Computed values

r2SCAN gives As2 Mg1 O8 Sn1 in #12 (same cell size and shape as MgSnP2O8) an electron effective mass m* of 0.39 mₑ.
r2SCAN gives Ce2 N6 Pu1 Sr3 in #12 an electron effective mass m* of 8.50 mₑ.
BEEF-vdW predicts that C16H22Br6F2N2Pb in #2 has an electron effective mass m* of 2.67 mₑ.
r2SCAN gives BeAl2SiN4 in I-42m an electron effective mass m* of 0.38 mₑ.
r2SCAN gives bismuth sulfate (Bi2(SO4)3) in #15 an electron effective mass m* of 1.20 mₑ.
r2SCAN predicts that lanthanum tantalate (LaTaO4) in #61 has an electron effective mass m* of 0.60 mₑ.
r2SCAN+U gives SrMg30CoO32 in P4/mmm an electron effective mass m* of 26.00 mₑ.
r2SCAN+rVV10 gives Ba1 Sb2 Se4 in #14 an electron effective mass m* of 0.66 mₑ.
r2SCAN+rVV10 gives Ba3 S4 Sb2 Te2 in #166 an electron effective mass m* of 0.23 mₑ.
r2SCAN predicts that Ag1 F1 Mo1 O3 in #11 has an electron effective mass m* of 1.90 mₑ.
r2SCAN+rVV10 gives Cl6 Os1 Rb1 in #166 an electron effective mass m* of 29.00 mₑ.
r2SCAN+D3(BJ)-ATM gives Br1 I1 Li2 in #122 an electron effective mass m* of 0.38 mₑ.
r2SCAN gives Cu2 S3 Si1 in #44 an electron effective mass m* of 0.44 mₑ.
r2SCAN+rVV10 gives Ba1 Cu1 Lu1 Se3 in #63 an electron effective mass m* of 0.53 mₑ.
r2SCAN gives BaHfH6 in P2/c an electron effective mass m* of 1.00 mₑ.
MS-PBEl predicts that Mg2HfZrN4 in P2/m (remark: doubtful) has an electron effective mass m* of 0.36 mₑ.
r2SCAN+rVV10 gives K2HgBr2F2 in I4/mmm an electron effective mass m* of 0.51 mₑ.
rVV10 gives C4H5N3O5 in #2 ((001) biaxial strain, ε∥ = -3.6%, ε⊥ = 0) (remark: doubtful) an electron effective mass m* of 7.83 mₑ.
r2SCAN+rVV10 predicts that Cl4 Fr5 H1 in #71 has an electron effective mass m* of 0.68 mₑ.
r2SCAN gives potassium strontium hexanitrocuprate(II) (K2SrCu(NO2)6) in #69 an electron effective mass m* of 39.00 mₑ.
r2SCAN+rVV10 gives Ag1 Br3 H1 in #2 an electron effective mass m* of 5.40 mₑ.
r2SCAN predicts that I6 K2 Rb1 Tl3 in #12 has an electron effective mass m* of 0.43 mₑ.
HSE06 with spin-orbit coupling where it matters, over all directions predicts that MgGa2SiN4 in I-42m has an electron effective mass m* of 0.30 mₑ.
r2SCAN+rVV10 predicts that CaLaAgTe2Se in Cmcm has an electron effective mass m* of 0.81 mₑ.